Calculations on AgAlSnS4 (space group I-4) with r2SCANh yield a unit cell volume (14 atoms) of 337.8 Å³ and a volume per atom of 24.13 Å³.
Calculations on TiCd (space group P-6m2) with optB88-vdW yield a volume of the conventional unit cell (6 atoms) of 115.5 Å³.
With r2SCAN, we obtain for Hf2Th2GeSb (space group I4mm) a unit-cell volume of 306.1 Å³ and a number of formula units Z of 2.
Calculations on Ga2Al6P6BiSb (space group Cm) with GFN1-xTB (tight binding) yield a unit-cell volume (Z = 2) of 756.9 Å³.
Calculations on In3AlAs3Sb (space group Pmm2) with N12-SX yield a cell volume of 226.7 Å³ and a number of formula units Z of 1.
Calculations on AuBa2As (space group Fm-3m) with MS0 yield a conventional cell volume (16 atoms) of 508.5 Å³.
Calculations on ordered WNi3Mg0.5Zn1.5 (space group I4mm) with MS-B86bl yield a unit cell volume of 298.2 Å³ and a number of atoms in the cell of 24.
With r2SCAN+D3(BJ), we obtain for BiCu (space group Pmma) a cell volume V of 171.5 Å³ and a number of atoms in the cell of 8.